{"formula": "Sb2Se2Te", "sg": "#160", "xc": "LDA", "unit cell volume (hexagonal axes, Z = 3) [Å³]": 407.7}
{"formula": "NaMoO3F", "sg": "P21/m", "xc": "r2SCAN", "unit cell volume [Å³]": 160.6, "number of atoms in the cell": 12}
{"formula": "GaVO4", "sg": "#19", "xc": "r2SCAN", "volume of the unit cell (Z = 4) [Å³]": 406.1}
{"formula": "Rb5NdO4", "sg": "#59", "xc": "r2SCAN", "cell volume V (20 atoms) [Å³]": 520.6}
{"formula": "L10 MnPt", "xc": "r2SCAN", "cell volume (Z = 1) [Å³]": 29.42}
{"formula": "ordered Ge0.5Si0.5O2", "sg": "#65", "xc": "revPBE+D3(BJ)", "unit cell volume [Å³]": 104.0, "number of atoms in the cell": 12, "volume per atom [Å³]": 8.665}
{"formula": "Ni2O3", "sg": "#167", "xc": "r2SCAN+U", "unit-cell volume (hexagonal axes, 30 atoms) [Å³]": 273.3}
{"formula": "ZnCrTe2", "sg": "I-42d", "xc": "r2SCAN+rVV10", "unit cell volume [Å³]": 464.8, "number of atoms in the cell": 16}